DFT results

Formula  Symmetry  System  Functional  E_surf [J m-2]
BaSnSb2 (barium tin antimonide)  I4/mcm, #140  (111) surface plane  r2SCAN+rVV10  0.6
Co2La2O3Te2  I4/mmm, #139  (105) surface plane  r2SCAN meta-GGA  0.5
RbCaBr3 (rubidium calcium bromide)  Pnma, #62  (100) surface plane, terminated by 2 Br, with Rb beneath  r2SCAN+rVV10  0.3
TaCo  P63/mmc  (10-10) surface, 12.9 Å film  r2SCAN+rVV10  3.4
GaCrO4 (gallium chromium oxide)  Cmcm, #63  (112) surface plane  r2SCAN meta-GGA  0.5
Hf-Ni-Bi compound Hf6NiBi2  P-62m, #189  (21-30) surface plane, spin polarization neglected  r2SCAN meta-GGA  1.5
Ti2GeSi  P21/m, #11  (011) surface plane  r2SCAN meta-GGA  1.6
Bi2Cu3O8 (bismuth copper oxide)  P21/c, #14  (100) surface plane, O-terminated, with O and Bi beneath  r2SCAN meta-GGA  0.7